First-principles data

| Compound | Symmetry | System | Method | Remark | Result |
|---|---|---|---|---|---|
| non-crystalline Zn-Al-O (cation ratio Zn:Al = 80:20) | - | - | r2SCAN | a learned potential made the glass | static relative permittivity 10.843 |
| KTlBi | C2/m | - | r2SCAN | - | mass per unit volume 6.78 g/cm3; formation energy ΔE$_{cp}$ relative to the most competing phases -4 meV per atom; cohesion energy 2.08 eV per atom; DOS(E$_{F}$) 0.44 per eV per atom |
| CaV$_{2}$O$_{4}$ | Fddd, no. 70 | - | r2SCAN+U | - | shear modulus of elasticity 31.1 GPa; Young's modulus (Y) 85.4 GPa; lateral contraction ratio ν 0.38; mass per unit volume 4.07 g/cm3; B 70.6 GPa; universal elastic anisotropy index 23 |
| Cs$_{2}$Sb$_{4}$O$_{11}$ | C2/m, no. 12 | - | r2SCAN | - | formation energy relative to the convex hull 0.0 meV per atom; cohesion energy 4.21 eV per atom; mass per unit volume 5.59 g/cm3; energy of formation including the spin-orbit interaction -1.680 eV per atom |
| MoAl$_{4}$ | Cm, no. 8 | evaluated at temperature T = 600 K | r2SCAN | - | cutoff frequency for 50% of the phonon heat transport 76 1/cm; cutoff frequency for 90% of the phonon heat transport 214 1/cm |
| SrSiF6 | R-3 | on the lattice of CaSiF6 | HSE06+BSE | - | binding energy of the first direct exciton 2.013 eV; first bright exciton energy E$_{X}$ 8.643 eV; real part of the complex refractive index at 589 nm with excitonic effects 1.463 |
| C$_{16}$H$_{16}$N$_{4}$O | P$\bar{1}$, no. 2 | - | r2SCAN+rVV10 | - | H–O nearest-neighbor distance 0.99 Å; H–N nearest-neighbor distance 1.01 Å; C–H nearest-neighbor distance 1.08 Å; C–N nearest-neighbor distance 1.29 Å; distance between nearest nitrogen atoms 1.37 Å; distance between nearest carbon atoms 1.39 Å |
| Rb$_{5}$Te$_{3}$ | I4/m, no. 87 | - | r2SCAN | - | E$_{g}$ (r2SCAN, no SOC) 0.56 eV |
| Au$_{2}$S | Pn$\bar{3}$m, no. 224 | conduction electrons | r2SCAN+SOC | - | S at carrier concentration 1e+18 cm⁻³ and T = 600 K -570 μV K⁻¹; S at carrier concentration 1e+19 cm⁻³ and T = 600 K -377 μV K⁻¹; S at carrier concentration 1e+20 cm⁻³ and T = 600 K -209 μV K⁻¹; S at carrier concentration 1e+21 cm⁻³ and T = 600 K -82 μV K⁻¹ |
| Cu$_{6}$MnTaS$_{8}$ | P$\bar{4}$m2, no. 115 | - | r2SCAN | - | conduction-band effective mass 11.00 m₀ |
| MgNiCuZn | F$\bar{4}$3m, no. 216 | - | r2SCAN | - | shear modulus of elasticity 39.5 GPa; Young's modulus (Y) 106 GPa; lateral contraction ratio ν 0.35; mass per unit volume 6.79 g/cm3; B 116 GPa; universal elastic anisotropy index 7.6 |
| Li$_{2}$TiF$_{6}$ | P4$_{2}$/mnm, no. 136 | - | r2SCAN | - | average Bader volume per Li atom 3.0 Å³; average Bader volume per Ti atom 6.5 Å³; average Bader volume per F atom 13.7 Å³ |